DFT results

Q: What does N12-SX give for monoclinic Al3In9P2Sb10 (Cm) (remark: doubtful: it includes the strain energy of another functional's geometry)?
A: The energy of mixing ΔE_mix (reference states: In6PSb5 and Al6PSb5, both in space group Pmm2) is 0.263 meV/atom.